First-principles data

sodium vanadium selenide (NaVSe2) [R-3m, rhombohedral] by DFT-LDA => total magnetic moment 2.0 μB/formula unit
Pt(CN)2 [Cmmm] by r²SCAN => net moment 0.00 μB per formula unit
iron scandium nitride (Fe6Sc2N) [P4/mmm, tetragonal] by HSE (remark: doubtful: the cells may be in different spin or electronic states, so their differences needn't come from the stated change; another spin order may be lower) => magnetic moment per formula unit 12.50 μB
nickel cobalt oxide (NiCoO2) [P4/mmm, tetragonal] by r²SCAN => magnetic moment 0.00 μB per formula unit
zinc diarsenide [P41212, tetragonal] by r2SCAN+rVV10 => total spin moment 0.00 μB/formula unit
Co-Rh compound CoRh2 [Immm, orthorhombic] by r²SCAN => net moment 3.83 μB/formula unit
BiC2GaZr3 [P3m1, trigonal] by r²SCAN => total spin moment 0.00 μB per formula unit
copper(I) hexafluoroarsenate [R-3, rhombohedral] by r²SCAN => total spin moment per formula unit 0.00 μB
potassium ruthenium bromide (K2RuBr6) [C2/m, monoclinic] by r2SCAN+D3(BJ) (remark: other calculations of this phase find no net moment) => total magnetic moment 2.00 μB/formula unit
Ag3In4O8 [R-3m] by HSEsol => net moment 1.00 μB per formula unit
titanium tin hydride (Ti5Sn3H8) [P4/mmm, tetragonal] by r²SCAN => magnetic moment 0.00 μB/formula unit
nickel platinum telluride (Ni7Pt4Te) [I4/mmm, tetragonal] by r²SCAN (remark: the magnetic order is undecided) => magnetic moment per formula unit 6.62 μB